First-principles data

Crystal	Symmetry	Theory	Result
triclinic MgAl2Si6O16	P1	r2SCAN	nearest-neighbour bond length d(Si–O) 1.57 angstrom; nearest-neighbour bond length d(Al–O) 1.71 angstrom; nearest-neighbour bond length d(Mg–O) 1.96 angstrom
trigonal Ce2H2BrCl3	P3m1	r2SCAN+rVV10	compression modulus 27 GPa